r2SCAN+rVV10 gives Tl6Te3S (C2/m) a ρλ along the worst axis of 864 ×10⁻¹⁶ Ω m².

r2SCAN meta-GGA gives B19 MoIr (Pmma) (at 300 K) a median mean free path (MFP) of heat-conducting phonons of 36 nm, a median velocity of the phonons responsible for heat conduction of 1.9 km/s and a median heat-carrier lifetime of 20 ps.

r2SCAN meta-GGA predicts that tetragonal Al2 Pt2 Sr1 (I4/mmm) has a net spin moment of 0.00 μB per atom.

r2SCAN meta-GGA gives TiVP (Pnma) an unscreened free-carrier plasma energy ħω_p of 2.83 eV, an unscreened plasma energy (minimum over polarisation directions) of 2.59 eV, an energy of the lowest-lying plasmon of 20.62 eV, a percentage of solar radiation absorbed by an opaque slab of 42 %, a light transmittance τ$_v$ of a 10 nm layer of 21 % and a hyperbolic bandwidth of 0.00 eV.

r2SCAN+rVV10 gives α-Ta(110) on cubic CaO(100), coincidence cell 2 (remark: this method failed a lab check: work of separation) an interface separation energy of 1.18 J m-2.

r2SCAN meta-GGA predicts that monoclinic Cu3 Ga8 Y3 (C2/m) has a Ga 4p orbital occupancy per atom of 2.3 and a band center ε_4p − E$_F$ of occupied Ga states of -3.48 eV.

r2SCAN meta-GGA predicts that tau-boride Ni$_{20}$Al$_3$B$_6$ has a colour parameter L* of 78, an a* of 0.00, a CIE b* of 9 and a chroma C* of 9.

r2SCAN meta-GGA gives CaLaIn2 (I4/mmm) an average Ca Bader charge of 1.29 e, an average La Bader charge of 1.23 e and an average In Bader charge of -1.26 e.

r2SCAN+rVV10 predicts that monoclinic As3 Cu1 Sn2 (Cc) has a net spin moment of 0.00 μB per atom.

HSE06 hybrid DFT gives a B-for-Si substitution (B$_{\mathrm{Si}}$) in ABW-type RbAlSiO$_4$ (remark: further charges may be stable) a transition level ε(+1/0) measured from the VBM of 0.17 eV, a transition level ε(+1/0) measured down from the CBM of 6.08 eV, a transition level ε(0/-1) measured from the VBM of 1.86 eV and a transition level ε(0/-1) measured down from the CBM of 4.39 eV.

r2SCAN meta-GGA predicts that tetragonal Cd2 Ge1 Sc1 (P4/mmm) (remark: doubtful) has a mean Fermi speed of 7.427 10⁵ m/s.

r2SCAN+rVV10 gives tetragonal Br1 Cl5 Cs2 Ir1 (I4mm) an electric field gradient V$_{zz}$ at Br of 42.7 ×10²¹ V/m².

r2SCAN with HSE06 band edges gives Cu$_3$Si on a HfO$_2$ substrate (remark: a learned potential made the glass; doubtful) a hole barrier height of 3.809 eV.

r2SCAN + spin-orbit coupling gives p-type transport in rhombohedral Lu3 O6 Sc1 (R$\bar{3}$) (remark: The holes are so heavy that they may hop rather than move in bands, which the calculation assumes) a maximum S²σ/τ at 300 K of 4.7 ×10¹⁰ W/(m K² s), a maximum S²σ/τ at 600 K of 5.2 ×10¹⁰ W/(m K² s) and a maximum S²σ/τ at 900 K of 5.0 ×10¹⁰ W/(m K² s).

DFT (PBEsol) gives orthorhombic B1 In1 Sb2 (Pmm2) a minimum optical phonon frequency ω$_{min}$ at the Γ point (imaginary modes negative) of -183.8 cm-1.

r2SCAN, quasi-harmonic to first order predicts that rutile hafnium oxide has a direction-averaged linear expansion coefficient α$_L$(300 K) computed with the r2SCAN functional of 2.8 ppm/K, a mean α$_L$ (r²SCAN, 300–1000 K) of 3.8 ppm/K, a r2SCAN Grüneisen parameter γ at 300 K of 0.72 and a constant-volume thermal pressure coefficient at 300 K from the r2SCAN functional of 1.84 MPa/K. When HfO2 (phase not stated) is measured, the linear thermal expansion coefficient is 6.5 10⁻⁶/K (technical insulator ceramic).